Simulation summary

With PET-OMat-S (machine-learned potential), we obtain for Rb3RhH6 (space group Fm-3m) a conventional cell volume (40 atoms) of 678.4 Å³ and a volume per atom of 16.96 Å³. With PBE, we obtain for Hf4Al3 (space group P6/mmm) a volume of the conventional unit cell (Z = 1) of 135.2 Å³. Calculations on C15 ZrFe2 (space group Fd-3m) with optB88-vdW yield a volume of the conventional unit cell of 343.4 Å³ and a number of atoms in the cell of 24. Calculations on Ga<sub>3</sub>CoSc<sub>3</sub>Ge<sub>2</sub> (space group P-62m) with r²SCAN+rVV10 yield a unit cell volume of 148.4 Å³, a number of formula units Z of 1 and a volume per atom of 16.49 Å³. With MACE-MPA-0+D3(BJ) (machine-learned potential), we obtain for Sr<sub>5</sub>BaS<sub>2</sub>Se<sub>4</sub> (space group Cm) a unit-cell volume (Z = 2) of 720.1 Å³ and a volume per atom of 30.00 Å³. With r2SCAN, we obtain for CaGeSi (space group R-3m) a conventional cell volume (hexagonal axes) of 416.0 Å³ and a number of formula units Z of 6. With HSE06, we obtain for MoPt3Si5 (space group P3m1) a unit cell volume of 144.7 Å³ and a number of formula units Z of 1. With r2SCAN, we obtain for Sb<sub>3</sub>Te<sub>2</sub> (space group R-3m) a conventional cell volume (hexagonal axes, 15 atoms) of 480.9 Å³ and a volume per atom of 32.06 Å³.